First-principles data

## SmPt2Ge2 [P4/nmm]
PBEsol+SOC results
remark: other calculations of this phase find no net moment
total spin moment: 5.69 μB/formula unit

## Pd4Be3P [I4/mmm]
r²SCAN results
total spin moment: 0.00 μB per formula unit

## YMgGaO4 [P-1]
r²SCAN results
magnetic moment: 0.00 μB per formula unit

## L21 ScAg2In
GGA-PBE results
magnetic moment: 0.00 μB/formula unit

## Ba2DyBiO6 [R-3]
HSE results
remark: 4f moments left out
net moment per formula unit: 0.00 μB

## CaMgMnTi3O8 [R3m]
r²SCAN results
remark: the magnetic order is undecided
magnetic moment: 3.00 μB per formula unit

## LuNiGe2Si [Cmmm]
r²SCAN results
net moment per formula unit: 0.00 μB

## Cs2CuBi [Cmcm]
r2SCAN+rVV10 results
net magnetic moment: 0.00 μB/formula unit

## AcBe2F7 [Cm]
r2SCAN+rVV10 results
total magnetic moment per formula unit: 0.00 μB

## MoCo2Pt [I-4m2]
r²SCAN results
net moment per formula unit: 2.77 μB

## Zr3TiCu2 [Fd-3m]
r²SCAN results
total magnetic moment per formula unit: 0.00 μB

## DyZn5 [P6/mmm]
r2SCAN+rVV10 results
remark: 4f moments left out
total magnetic moment: 0.00 μB per formula unit

## Fe2CoIr [Fm-3m]
r²SCAN results
total magnetic moment per formula unit: 9.26 μB

## Ta5Fe [P4/mmm]
r2SCAN+rVV10 results
remark: other calculations of this phase find no net moment
magnetic moment: 0.56 μB per formula unit

## Na2NiO2 [P-3m1]
HSE results
remark: another spin order may be lower
total spin moment: 1.44 μB/formula unit

## Mg10Sb2Te7 [Imm2]
r2SCAN+rVV10 results
magnetic moment: 0.00 μB per formula unit

## Mg7MnO8 [P4/mmm]
OFR2 results
remark: another spin order may be lower
net moment: 5.00 μB/formula unit

## Cs2Mg2Te3 [C2/m]
r2SCAN+rVV10 results
magnetic moment per formula unit: 0.00 μB

## Ti2FeP [P21/m]
r²SCAN results
magnetic moment per formula unit: 0.00 μB

## Ce4PuO10 [I4/mmm]
r2SCAN+U results
total spin moment: 0.00 μB per formula unit

## RbCrF3 [P4/mbm]
r2SCAN+U results
net moment m per formula unit: 0.00 μ_B

## 3R-niobium(IV) sulfide
r2SCAN+rVV10 results
total spin moment: 0.00 μB/formula unit

## ZrTaCrC [P-6m2]
TPSS results
remark: another spin order may be lower
magnetic moment: 1.05 μB per formula unit

## ZrV6Ga6 [Immm]
r²SCAN results
total magnetic moment per formula unit: 0.80 μB